Simulation summary

| Formula | Space group | System | Method | Remark | Result |
|---|---|---|---|---|---|
| La₂ZnPdO₆ | P2₁/c, no. 14 | Zn monovacancy (VZn) | r2SCAN with HSE06 band edges | - | no. of unpaired e⁻ (charge -1) 1; no. of unpaired e⁻ (charge -2) 0.00 |
| BaSiO₃ | P2₁2₁2₁, no. 19 | Ba monovacancy (VBa) | r2SCAN with HSE06 band edges | further charges may be stable | no. of unpaired e⁻ (charge -1) 1; no. of unpaired e⁻ (charge -2) 0.00 |
| CaBi₂O₄ | C2/c, no. 15 | substitutional Sn impurity at the Bi site (SnBi), 8f (0.08, 0.26, 0.99) | r2SCAN with HSE06 band edges | - | no. of unpaired e⁻ (charge +1) 0.00; no. of unpaired e⁻ (charge 0) 1; no. of unpaired e⁻ (charge -1) 0.00 |
| Cd₂B₂O₅ | P-1, no. 2 | Cd monovacancy (VCd), 2i site at (0.23, 0.35, 0.09) | r2SCAN with HSE06 band edges | further charges may be stable | no. of unpaired e⁻ (charge +2) 0.00; no. of unpaired e⁻ (charge 0) 0.00; no. of unpaired e⁻ (charge -1) 1; no. of unpaired e⁻ (charge -2) 0.00 |